CrCmO4 (space group I4_122, No. 98); r2SCAN+U; first-neighbor distance r(Cr–O): 1.70 Å; dNN(Cm–O): 2.38 Å
Ag5Mg5Sr2 (space group Pmmm, No. 47); r2SCAN; first-neighbor distance r(Mg–Ag): 2.85 Å; nearest-neighbour spacing d(Ag–Ag): 2.86 Å; first-neighbor distance r(Sr–Ag): 3.37 Å
Sn2Ag4Y3Si2 (space group Immm, No. 71); r2SCAN; nearest-neighbour spacing d(Si–Si): 2.42 Å; first-neighbor distance r(Ag–Si): 2.49 Å; first-neighbor distance r(Ag–Sn): 2.79 Å; first-neighbor distance r(Y–Si): 3.11 Å
Ho(SO4)F (space group Pnma); r2SCAN; first-neighbor distance r(S–O): 1.45 Å; first-neighbor distance r(Ho–F): 2.17 Å
Na2CsAs (space group Pmmn, No. 59); r2SCAN+rVV10; first-neighbor distance r(Na–As): 2.97 Å; first-neighbor distance r(Cs–Na): 3.80 Å
Au2AgSr4 (space group Cm, No. 8); r2SCAN; first-neighbor distance r(Ag–Au): 2.96 Å; nearest-neighbour spacing d(Au–Au): 3.06 Å; first-neighbor distance r(Sr–Au): 3.19 Å; first-neighbor distance r(Sr–Ag): 3.26 Å
K9O2Br3F (space group P-3m1, No. 164); r2SCAN+rVV10; first-neighbor distance r(K–O): 2.52 Å; first-neighbor distance r(K–F): 2.69 Å; first-neighbor distance r(K–Br): 3.67 Å
Zn4AuZr5 (space group P4/mmm, No. 123); r2SCAN; first-neighbor distance r(Zr–Zn): 2.87 Å; first-neighbor distance r(Zr–Au): 2.97 Å